formula	space group	system	functional	remark	result
SrSb2SnO6	R3, No. 146	4 GPa	r2SCAN meta-GGA	-	lowest zone-center optical phonon frequency (negative if imaginary) 93.93 1/cm; orientationally averaged electronic relative permittivity ε_r,∞ 4.718; n_∞ (orientational average) 2.172; double refraction (n_e − n_o) -0.129
AgBTe2	Cc, No. 9	4 GPa	r2SCAN meta-GGA	doubtful: it relaxed to a cell whose proportions differ from the given one's by over 8%	lowest zone-center optical phonon frequency (negative if imaginary) 30.48 1/cm; orientationally averaged electronic relative permittivity ε_r,∞ 12.00; n_∞ (orientational average) 3.464
MgIn2GeN4	I-42m	-	DFT (PBEsol)	-	lowest zone-center optical phonon frequency (negative if imaginary) 138.3 1/cm
KSrTlCl6	P312	-	r2SCAN meta-GGA	-	lowest zone-center optical phonon frequency (negative if imaginary) 13.90 1/cm; orientationally averaged electronic relative permittivity ε_r,∞ 2.688; n_∞ (orientational average) 1.639
IrSbP	P21/c, No. 14	-	SevenNet-0 (machine-learned potential)	-	lowest zone-center optical phonon frequency (negative if imaginary) 47.79 1/cm
Ti2Te	P63/mmc, No. 194	-	optB88-vdW	-	lowest zone-center optical phonon frequency (negative if imaginary) 72.93 1/cm
RuAsTe	P21/c, No. 14	-	PET-MAD-S 1.6 (machine-learned potential)	-	lowest zone-center optical phonon frequency (negative if imaginary) 90.37 1/cm
CdBe3SeTe3	R3m, No. 160	-	GFN1-xTB (tight binding)	-	lowest zone-center optical phonon frequency (negative if imaginary) 36.45 1/cm
Al4Ga2AsSb5	P3m1, No. 156	-	PET-OMAD-S (machine-learned potential)	-	lowest zone-center optical phonon frequency (negative if imaginary) 30.46 1/cm
TaGaBaO5	C2/c, No. 15	-	DFT (PBEsol)	-	lowest zone-center optical phonon frequency (negative if imaginary) 54.95 1/cm
ZnIn2HfO6	R3	-	MACE-MPA-0 (machine-learned potential)	-	lowest zone-center optical phonon frequency (negative if imaginary) 100.4 1/cm
PbCdF6	R-3, No. 148	-1.5% biaxial strain parallel to (0001)	HSE06 hybrid DFT	doubtful: it relaxed to a cell whose proportions differ from the given one's by over 8%	lowest zone-center optical phonon frequency (negative if imaginary) 76.68 1/cm
CoPtCu10	C2/m	at 1.5 GPa	r2SCAN meta-GGA	-	lowest zone-center optical phonon frequency (negative if imaginary) 98.00 1/cm
CuPd2In	Fm-3m, No. 225	-	r2SCAN meta-GGA	-	lowest zone-center optical phonon frequency (negative if imaginary) 128.1 1/cm
Pd3Mg2Sb	P-3m1, No. 164	-2.4% biaxial strain parallel to (0001)	DFT (PBEsol)	-	lowest zone-center optical phonon frequency (negative if imaginary) 78.22 1/cm
TiLiRbF6	P312, No. 149	-	r2SCAN meta-GGA	-	lowest zone-center optical phonon frequency (negative if imaginary) 65.00 1/cm; orientationally averaged electronic relative permittivity ε_r,∞ 2.052; n_∞ (orientational average) 1.432; double refraction (n_e − n_o) -0.018
Pt2RuSc3	P4/mmm, No. 123	-	PET-OMat-S (machine-learned potential)	-	lowest zone-center optical phonon frequency (negative if imaginary) 73.87 1/cm
MoLu2O6	I-42m, No. 121	-	DFT (PBEsol)	-	lowest zone-center optical phonon frequency (negative if imaginary) 71.59 1/cm; orientationally averaged electronic relative permittivity ε_r,∞ 4.346; n_∞ (orientational average) 2.085; double refraction (n_e − n_o) -0.032
Hg6MgSe5Te2	R3m, No. 160	-1.6% biaxial strain parallel to (0001)	DFT (PBEsol)	-	lowest zone-center optical phonon frequency (negative if imaginary) 13.19 1/cm
Mg3Cd2Zn3O8	Cm	-	SevenNet-0 (machine-learned potential)	-	lowest zone-center optical phonon frequency (negative if imaginary) 50.81 1/cm
Cu2SnCl6	R-3	-	DFT-LDA	-	lowest zone-center optical phonon frequency (negative if imaginary) 18.54 1/cm
InNbO4	P2/c	+1.5% shear strain between [100] and [010]	r2SCAN meta-GGA	-	lowest zone-center optical phonon frequency (negative if imaginary) 118.6 1/cm
2H-CuYO2	P63/mmc, No. 194	[11-20]–[1-100] shear strain: +1.2%	DFT (PBEsol)	-	lowest zone-center optical phonon frequency (negative if imaginary) 37.46 1/cm; orientationally averaged electronic relative permittivity ε_r,∞ 5.066; n_∞ (orientational average) 2.251
Ni2LiSi	Fm-3m, No. 225	-	r2SCAN meta-GGA	-	lowest zone-center optical phonon frequency (negative if imaginary) 203.2 1/cm; dimensionless electron–phonon coupling λ_el-ph 0.285; electronic mean free path ℓ at room temperature 13.71 nm
ZrGe2O6	P-31m, No. 162	-	DFT (PBEsol)	-	lowest zone-center optical phonon frequency (negative if imaginary) 172.3 1/cm; orientationally averaged electronic relative permittivity ε_r,∞ 4.712; average lattice thermal conductivity at room temperature 16.59 W m⁻¹ K⁻¹; lattice thermal conductivity κ_⊥ (normal to c) at room temperature 17.18 W m⁻¹ K⁻¹; c-axis lattice thermal conductivity at room temperature 15.42 W m⁻¹ K⁻¹; isotopically pure lattice thermal conductivity κ_pure at room temperature, averaged over x, y and z 16.98 W m⁻¹ K⁻¹
LaLiSe2	R-3m, No. 166	-	PBEsol+D3	-	lowest zone-center optical phonon frequency (negative if imaginary) 132.1 1/cm
SnBi2CaO6	R3, No. 146	uniaxial strain ∥ [11-20]: +0.5%	r2SCAN meta-GGA	-	lowest zone-center optical phonon frequency (negative if imaginary) 65.44 1/cm; orientationally averaged electronic relative permittivity ε_r,∞ 5.034; n_∞ (orientational average) 2.244
27R-SiC	-	uniaxial strain ∥ [1-100]: -1.5%	MEAM (force field)	-	lowest zone-center optical phonon frequency (negative if imaginary) 84.21 1/cm
orthorhombic GeS	Pnma	+1.5% shear strain between [010] and [100]	rVV10	-	lowest zone-center optical phonon frequency (negative if imaginary) 39.74 1/cm
RhIrW2	Pmm2, No. 25	-	DFT (PBEsol)	-	lowest zone-center optical phonon frequency (negative if imaginary) 94.70 1/cm; dimensionless electron–phonon coupling λ_el-ph 0.442; electronic mean free path ℓ at room temperature 7.517 nm
Pd3W	I4/mmm, No. 139	uniaxial strain ∥ [110]: -1%	r2SCAN meta-GGA	-	lowest zone-center optical phonon frequency (negative if imaginary) 118.0 1/cm
Pd5Ti	Cmmm, No. 65	-	MACE-MPA-0 (machine-learned potential)	-	lowest zone-center optical phonon frequency (negative if imaginary) 108.8 1/cm